Calculated properties

HfVAl2 (P4/mmm) was studied in r2SCAN+SOC, where its conventional cell volume (Z = 1) equals 65.22 Å³.

Within GGA-PBEsol, AuAgO (Cmme) is found to have a conventional cell volume (Z = 4) of 205.1 Å³.

AgBiO2 (P63/mmc) was studied in GGA-PBE, where its conventional cell volume equals 151.6 Å³ and its number of atoms in the cell equals 8.

Within GGA-PBE, Bi2SnZn (R3m) is found to have a conventional cell volume (hexagonal axes) of 430.0 Å³, a number of atoms in the cell of 12 and a volume per atom of 35.84 Å³.

Within HSE06+D3(BJ), Sb2Se5 (C2/m) is found to have a conventional cell volume (14 atoms) of 398.8 Å³.

Within r²SCAN, BiOTeSe2 (P4/nmm) is found to have a conventional cell volume of 230.3 Å³, a number of formula units Z of 2 and a volume per atom of 23.03 Å³.

Ca2Ta2O7 (Fd-3m) was studied in r²SCAN, where its conventional cell volume equals 1135 Å³ and its number of formula units Z equals 8.

Pt6ZrSi4 (P-6m2) was studied in PET-OMat-S (machine-learned potential), where its conventional cell volume equals 171.3 Å³ and its number of atoms in the cell equals 11.

CsCl-type ruthenium monoaluminide was studied in GGA-PBE, where its conventional cell volume equals 27.17 Å³ and its number of atoms in the cell equals 2.

Sc2ZnSe4 spinel was studied in r²SCAN, where its conventional cell volume (56 atoms) equals 1334 Å³ and its volume per atom equals 23.83 Å³.

Within GGA-PBEsol, Sn2Au3Ag3 (R3m) is found to have a conventional cell volume (hexagonal axes, 24 atoms) of 444.1 Å³.

Within HSE06, germanium oxide (Fddd) is found to have a conventional cell volume of 2580 Å³ and a number of formula units Z of 64.